Within r²SCAN, Ni6GaSn (P4/mmm) is found to have a number of 3d electrons per nickel atom in filled states of 8.9, a DOS-weighted average of E − E_F over occupied Ni 3d states of -1.88 eV, a number of 4s electrons per gallium atom in filled states of 1.3, a DOS-weighted average of E − E_F over occupied Ga 4s states of -7.34 eV, a number of 4p electrons per gallium atom in filled states of 2.5 and a DOS-weighted average of E − E_F over occupied Ga 4p states of -4.29 eV.
Within r²SCAN, Nb3Ru4Ga (R-3m) is found to have a number of 4d electrons per niobium atom in filled states of 4.0, a DOS-weighted average of E − E_F over occupied Nb 4d states of -3.64 eV, a number of 4d electrons per ruthenium atom in filled states of 7.3, a DOS-weighted average of E − E_F over occupied Ru 4d states of -3.46 eV, a number of 4s electrons per gallium atom in filled states of 1.1 and a DOS-weighted average of E − E_F over occupied Ga 4s states of -7.95 eV.
TmMn6Ga2Sn4 (P6/mmm) was studied in r²SCAN, where its number of 5d electrons per thulium atom in filled states equals 2.3, its DOS-weighted average of E − E_F over occupied Tm 5d states equals -2.73 eV, its number of 3d electrons per manganese atom in filled states equals 5.7, its DOS-weighted average of E − E_F over occupied Mn 3d states equals -2.82 eV, its number of 4s electrons per gallium atom in filled states equals 1.3 and its DOS-weighted average of E − E_F over occupied Ga 4s states equals -6.92 eV.
Ti2NiPdGe2 (Pm) was studied in r²SCAN, where its number of 3d electrons per titanium atom in filled states equals 2.8, its Ti 3d-band center vs. VBM (occupied states) equals -1.92 eV, its number of 3d electrons per nickel atom in filled states equals 8.8, its Ni 3d-band center vs. VBM (occupied states) equals -2.64 eV, its number of 4d electrons per palladium atom in filled states equals 9.1 and its Pd 4d-band center vs. VBM (occupied states) equals -4.32 eV.
Within r²SCAN, MgCdS2 (C2/m) is found to have a number of 4d electrons per cadmium atom in filled states of 10, a Cd 4d-band center vs. VBM (occupied states) of -7.54 eV, a number of 3p electrons per sulfur atom in filled states of 5.4 and a S 3p-band center vs. VBM (occupied states) of -1.88 eV.
Within r²SCAN, YbAlPO (Pmc2_1) is found to have a number of 3p electrons per phosphorus atom in filled states of 4.0, a P 3p-band center vs. VBM (occupied states) of -3.76 eV, a number of 2p electrons per oxygen atom in filled states of 5.1 and an O 2p-band center vs. VBM (occupied states) of -7.15 eV.
Within r²SCAN, Ni6Ge2H (Fm-3m) is found to have a number of 1s electrons per hydrogen atom in filled states of 1.2 and a DOS-weighted average of E − E_F over occupied H 1s states of -8.53 eV.
C17H12N2O4 (P-1) was studied in r²SCAN+rVV10, where its number of 2p electrons per carbon atom in filled states equals 2.7, its C 2p-band center vs. VBM (occupied states) equals -4.85 eV, its number of 1s electrons per hydrogen atom in filled states equals 0.7, its H 1s-band center vs. VBM (occupied states) equals -5.46 eV, its number of 2p electrons per oxygen atom in filled states equals 4.4 and its O 2p-band center vs. VBM (occupied states) equals -4.20 eV.
Within r²SCAN+U, dicesium uranium hexachloride (Cs2UCl6) (P-3m1) is found to have a number of 5p electrons per cesium atom in filled states of 6.0, a Cs 5p-band center vs. VBM (occupied states) of -7.31 eV, a number of 6d electrons per uranium atom in filled states of 2.2, a number of 5f electrons per uranium atom in filled states of 2.8, a U 5f-band center vs. VBM (occupied states) of -0.85 eV and a number of 3p electrons per chlorine atom in filled states of 5.4.
Within r²SCAN, Ti4ZnGaN2 (P-6m2) is found to have a number of 3d electrons per titanium atom in filled states of 2.8, a DOS-weighted average of E − E_F over occupied Ti 3d states of -2.45 eV, a number of 3d electrons per zinc atom in filled states of 9.9, a DOS-weighted average of E − E_F over occupied Zn 3d states of -6.98 eV, a number of 4s electrons per gallium atom in filled states of 1.2 and a DOS-weighted average of E − E_F over occupied Ga 4s states of -6.30 eV.
Within r²SCAN+rVV10, La2AuGaSe5 (Cmc2_1) is found to have a number of 5d electrons per lanthanum atom in filled states of 1.8, a number of 4f electrons per lanthanum atom in filled states of 0.2, a La 4f-band center vs. VBM (occupied states) of -1.58 eV, a number of 5d electrons per gold atom in filled states of 9.6, an Au 5d-band center vs. VBM (occupied states) of -3.73 eV and a number of 4s electrons per gallium atom in filled states of 1.1.
Within r²SCAN, RbPaV2O8 (P-3m1) is found to have a number of 3d electrons per vanadium atom in filled states of 2.9, a V 3d-band center vs. VBM (occupied states) of -2.63 eV, a number of 2p electrons per oxygen atom in filled states of 4.7 and an O 2p-band center vs. VBM (occupied states) of -1.70 eV.